According to DFT (r2SCAN), the tetragonal V8Co (301) surface in I4/mmm has an electron work function of 4.6 eV.